Calculations on Li$_{3}$BAs$_{2}$Se$_{8}$ (P1, triclinic) with r²SCAN yield a volume of the unit cell of 342.9 Å³ and a number of atoms in the cell of 14. Calculations on Ru$_{3}$Co$_{2}$NiAl$_{2}$ (P4/mmm, tetragonal) with GGA-PBEsol yield a volume of the unit cell of 97.42 Å³, a number of atoms in the cell of 8 and a volume per atom of 12.18 Å³. Calculations on Tl$_{3}$BiS$_{3}$ (R3m, rhombohedral) with r2SCAN+rVV10 yield a volume of the unit cell (hexagonal axes, 21 atoms) of 585.9 Å³. With r2SCAN+rVV10, we obtain for LiAcPuTe3 (P21/m) a volume of the unit cell (12 atoms) of 394.1 Å³. Calculations on Mg$_{2}$Y$_{2}$AgAu$_{3}$ (I4mm, tetragonal) with LDA yield a volume of the unit cell (Z = 2) of 309.9 Å³ and a volume per atom of 19.37 Å³. With r²SCAN, we obtain for Cs$_{3}$(B$_{12}$H$_{12}$)Br (R-3m, rhombohedral) a volume of the unit cell (hexagonal axes, 84 atoms) of 1130 Å³. With r²SCAN, we obtain for Na3FeO4 (I4/mmm) (remark: not the ground state) a volume of the unit cell (16 atoms) of 205.8 Å³. Calculations on Nb$_{6}$AlP (Pm-3, cubic) with LDA yield a volume of the unit cell of 128.6 Å³, a number of atoms in the cell of 8 and a volume per atom of 16.08 Å³. Calculations on BaMn$_{2}$Bi$_{2}$ (I4/mmm, tetragonal) with optB88-vdW yield a volume of the unit cell (Z = 2) of 285.7 Å³ and a volume per atom of 28.57 Å³. With r²SCAN, we obtain for SnPbGeSi (I212121) a volume of the unit cell (Z = 4) of 464.1 Å³ and a volume per atom of 29.01 Å³. With GGA-PBEsol, we obtain for MgYPd$_{4}$Sn$_{2}$ (R-3m, rhombohedral) a volume of the unit cell (hexagonal axes, 24 atoms) of 424.9 Å³. With GGA-PBEsol, we obtain for SnSi7 (P3m1) a volume of the unit cell of 172.4 Å³ and a number of formula units Z of 1.